Simulation summary

C7H4OCl2 (P2_1, #4) by r²SCAN+rVV10 -> E above hull 280 meV/atom, E_coh 5.07 eV atom⁻¹, theoretical density 1.72 g/cc
beta-GaO(OH) by HSE06 -> net spin moment 0.0 μ_B/atom
C2H12N2O7P2 (P-1, #2) by r²SCAN+rVV10 -> E above hull 47 meV/atom, E_coh 4.28 eV atom⁻¹, theoretical density 1.84 g/cc
Mo2 O12 Y5 (C2/m, #12), yttrium 3d5/2 core state by HSE06 -> E_B referred to the valence-band maximum (VBM) 155.44 eV
As1 P1 Sn1 Zn1(001) (I2_12_12_1, #24), top layer a half-occupied layer of As, then Sn, from the bulk band edges by HSE06 -> surface electron affinity (EA) 4.2 eV
Ba2 Sc1 Sn1 Te5 (Cmc2_1, #36) by r²SCAN+rVV10 -> electron occupation of the 5p subshell per tin atom 2.1, electron occupation of the 5s subshell per tellurium atom 1.8, Te 5s-band center vs. E_F (occupied states) -11.12 eV, electron occupation of the 5p subshell per tellurium atom 4.8, Te 5p-band center vs. E_F (occupied states) -2.63 eV
B10 Fe1 Y2 (Pbam, #55) by r²SCAN -> Im ε_inter at ħω = 0.5 eV 8.1, Im ε_inter at ħω = 0.75 eV 11, Im ε_inter at ħω = 1 eV 11, Im ε_inter at ħω = 1.25 eV 9.2, Im ε_inter at ħω = 1.5 eV 7.9, Im ε_inter at ħω = 2 eV 11
A-site-ordered perovskite TbCu3Fe4O12 by r²SCAN+U -> ΔE_f -1.6 eV atom⁻¹
Cu1 F6 Ru1 (P-1, #2) by r²SCAN -> effective density of states in the valence band at 300 K 2.5e+20 per cm³, separation of the two highest valence bands in the VBM spin channel 0.47 eV, separation of the valence-band edges of the two spin channels 0.77 eV
1L-Bi2Se3 supported on Hf(0001) by r²SCAN+rVV10 (remark: the sheet didn't stay whole) -> work of separation without relaxation 5.315 J m-2, interface distance d 1.956 angstrom, work function Φ of the contact 4.598 eV, vacuum-level shift ΔE_vac upon sheet adsorption 0.223 eV
amorphous Dy2Si2O7 on SiGe3 by r²SCAN with hybrid band edges (remark: a learned potential made the glass; this method failed its lab check; 4f levels left out) -> CBO (Dy2Si2O7 relative to SiGe3) 3.109 eV, VBO (SiGe3 relative to Dy2Si2O7) 3.332 eV
Cd2HgZn3Se6 (Cm), Bi substituting for Se (next to 1 Cd, 2 Hg and 1 Zn), 1 in 18 by r²SCAN -> lattice parameter along the a axis 15.64 angstrom, lattice constant b 4.107 angstrom, c-axis length 10.13 angstrom, average bond length at the dopant site (4 nearest neighbors) 2.764 angstrom, change in cell volume per atom 1.280 %
Si, substitutional zinc dopant by HSE06 -> transition level ε(0/−1) measured from the VBM 0.32 eV, transition level ε(0/−1) measured down from the CBM 0.83 eV, transition level ε(−1/−2) measured from the VBM 0.63 eV, transition level ε(−1/−2) measured down from the CBM 0.52 eV [expt.: Si (Fd-3m): defect level above the valence band = 0.26 eV (for Zn, acceptor (0/-)), defect level below the conduction band = 0.55 eV (for Zn, acceptor), defect level above the valence band = 0.31 eV (for Zn, double acceptor, lower level), defect level below the conduction band = 0.55 eV (for Zn, acceptor, second (upper) level, -/2-)]
Ca2SbAs2 (P4/mbm) by r²SCAN+rVV10 -> Sb NQCC (absolute value) 367 MHz, highest zero-field quadrupole resonance frequency of the Sb nuclei 110 MHz, As-site V_zz 21.1 ×10²¹ V/m², As quadrupolar asymmetry parameter η_Q 0.06, As NQCC (absolute value) 159 MHz, highest zero-field quadrupole resonance frequency of the As nuclei 79.3 MHz
Ga1 Ni1 Ti2 (P4/mmm, #123), using the Sc2NiGa cell parameters by PBEsol -> net spin moment 0.2 μ_B/atom
C10 Rb1 (Im-3, #204) by r²SCAN -> E above hull 248 meV/atom, E_coh 6.79 eV atom⁻¹, theoretical density 2.64 g/cc [expt.: density = 2.66 g/cm³ (bcc, powder, X-ray Rietveld refinement)]
Nb3S5 (P42/n) by r²SCAN -> theoretical density 4.82 g/cc, formation energy ΔE_cp relative to the most competing phases 155 meV/atom, E_coh 5.41 eV atom⁻¹, DOS at E_F 0.45 per eV per atom
Ac2 Np1 O8 U1 (P-1, #2) by r²SCAN shifted to the HSE06 gap -> theoretical excess of the optical onset over the energy gap 0.17 eV, photon energy hν at the 10 per micron onset of direct absorption 2.75 eV, optical absorption coefficient for vertical transitions at a wavelength of 589 nm 0.00 per μm, photovoltaic efficiency limit of a 0.5 μm film from direct optical transitions 7.1 %
As6 In7 P1 (R3m, #160), at p = 2 GPa by PBEsol (remark: without LO-TO splitting) -> highest-frequency Γ mode without LO–TO splitting 321 cm⁻¹
LiCuGa2Se2S2 (C2), -2.4% biaxial strain in the (010) plane by PET-OMat-S+D3(BJ) (machine-learned potential) -> lowest ω_opt(Γ) (< 0 if imaginary) 65.27 cm⁻¹
Al3 B2 Ru4 (P4/mmm, #123), gallium substituting for aluminum (next to 2 Al, 4 B and 8 Ru), substitution level 1/12 by PET-OMat-S (machine-learned potential) -> ΔE_sub 1.3 eV
Ga1 Y6 Zn2 (Immm, #71) by r²SCAN -> mean Bader atomic volume of yttrium 22.9 Å3, mean Bader atomic volume of zinc 30.4 Å3, mean Bader atomic volume of gallium 41.8 Å3
Ca1 Y3 Zn8 (R3m, #160) by r²SCAN -> theoretical density 6.056 g/cc, avg. NN distance r_NN 2.862 angstrom, lattice parameter along the a axis 5.438 angstrom, c-axis length 26.65 angstrom, average of the 6 shortest interatomic distances from the Zn site 2.719 angstrom
lead feldspar (PbAl2Si2O8) (C2/c, #15) by r²SCAN -> Pugh's ratio B/G 2.64, speed of sound (longitudinal) 5.23 km s⁻¹, transverse speed of sound 2.62 km s⁻¹, Debye sound velocity v_D 2.94 km s⁻¹, Debye temperature 365 K, minimum phonon thermal conductivity 1.0 W/mK
O6 Sb1 Sr2 Y1(11-20) (R-3, #148), film thickness 5.9 Å by HSE06 -> theoretical minimum direct band gap 3.967 eV
Al1 Lu1 O3 (Pnma, #62) by Boltzmann equation in r²SCAN -> proportion of κ_L due to wave-like phonon tunnelling at 300 K (Boltzmann equation, r2SCAN) 4.63 %, κ_L anisotropy (max/min) at 300 K from the r²SCAN phonon BTE 1.11, minimum principal component of κ_ph(300 K) from the BTE at the r²SCAN level 10.37 W/mK, mean relative phonon linewidth at 300 K (BTE, r2SCAN) 1.39 %, mean phonon thermal conductivity at 300 K calculated with the r2SCAN functional 11.1 W/mK [expt.: thermal conductivity = 11 W/(m K) (perovskite, single crystal, undoped, approximate literature average)]
C16H19NO3 (P-1, #2) by r²SCAN+rVV10 shifted to the HSE06 gap -> long-wavelength limit of the optical refractive index n_∞ 1.69, optical permittivity ε_opt 2.84, index of refraction n for 589 nm light 1.71, static electronic birefringence 0.180, Δn at 589 nm 0.202, V-number 35
O5 Si1 Sr3 (P4/ncc, #130) by GW (G0W0 from r²SCAN) -> theoretical minimum direct band gap 6.54 eV, spectral weight of the quasiparticle peak at the VBM 0.78, quasiparticle residue at the bottom of the conduction band 0.86, theoretical electronic band gap E_g with SOC included 6.51 eV, theoretical spin-orbit-corrected direct band-gap energy 6.54 eV
Ca2 Ge2 La1 Zn2 (R-3m, #166) by r²SCAN+rVV10 -> bulk modulus B 46 GPa
F-43m AlSb(110) on I-42d AgAlTe2(110) by r²SCAN+rVV10 with dielectric-dependent hybrid r²SCAN band edges (remark: not checked against measurements) -> VBO (AlSb relative to AgAlTe2) 0.56 eV, CBO (AlSb relative to AgAlTe2) -0.04 eV
Ca1 F8 Li2 Np1 (C2, #5) by r²SCAN -> magnitude of the spin contribution to the neptunium magnetic moment in the presence of SOC 2.49 μ_B
Ca4 In1 Rh1 (C2/c, #15) by r²SCAN -> ρλ figure of merit along the worst transport axis 45.9 ×10⁻¹⁶ Ω m²